GdNiO2 (P4/mmm); PBEsol+DMFT; Sommerfeld coefficient γ 22.596 mJ/(mol K²)
Nb7Ta2 (C2/m); PBEsol+DMFT; Sommerfeld coefficient γ 33.633 mJ/(mol K²)
AlNiCoNb (F-43m), uniaxial [111] strain of +2%, laterally clamped; PBEsol+DMFT; Sommerfeld coefficient γ 18.596 mJ/(mol K²)
V2ZrHfS8 (C2/m); PBEsol+DMFT; Sommerfeld coefficient γ 46.03 mJ/(mol K²)
V2Hf (I4/mmm); PBEsol+DMFT; Sommerfeld coefficient γ 11.358 mJ/(mol K²) [experimental value: V2Hf (Laves phase, Fd-3m): Sommerfeld coefficient = 65.1 mJ/(mol K²)]
AuMoZr2 (Fm-3m), (001) biaxial strain, ε = +1%; PBEsol+DMFT; Sommerfeld coefficient γ 8.644 mJ/(mol K²)
CoSi (Pnma); PBEsol+DMFT; Sommerfeld coefficient γ 4.628 mJ/(mol K²) [experimental value: CoSi (B20, P213): Sommerfeld coefficient = 1.1 mJ/(mol K²)]
Hf6Fe2CoN6 (Fmmm); PBEsol+DMFT; Sommerfeld coefficient γ 19.56 mJ/(mol K²)
WCoPt (Imm2), -2% uniaxial strain along [010]; PBEsol+DMFT; Sommerfeld coefficient γ 7.083 mJ/(mol K²)
Co4NiAg3 (R-3m); PBEsol+DMFT; Sommerfeld coefficient γ 379.68 mJ/(mol K²)
L12 SnPd3; PBEsol+DMFT; Sommerfeld coefficient γ 1.532 mJ/(mol K²)
Ni2Au3Ba (P6/mmm); PBEsol+DMFT; Sommerfeld coefficient γ 20.154 mJ/(mol K²)
FeIrCaGe2 (I-4m2); PBEsol+DMFT; Sommerfeld coefficient γ 17.010 mJ/(mol K²)
NiFeSn2Zr2 (P42_12); PBEsol+DMFT; Sommerfeld coefficient γ 6.462 mJ/(mol K²)
NiSe (R-3m), 2D sheet, 4L; PBEsol+DMFT; Sommerfeld coefficient γ 4.590 mJ/(mol K²)
PtCo4PdCu2 (P4/mmm); PBEsol+DMFT; Sommerfeld coefficient γ 218.48 mJ/(mol K²)